Compound	Symmetry	Theory	Unscreened Drude plasma energy [eV]	Smallest eigenvalue of the unscreened plasma frequency tensor [eV]	First (lowest) plasmon energy [eV]	−ε′/ε″ (633 nm)	Percentage of solar radiation absorbed by an opaque slab [%]	Daylight transmittance of a 10 nm film [%]
Al$_3$La$_2$Zn	P6$_3$/mmc	r2SCAN	3.49	3.02	12.76	0.03	36	14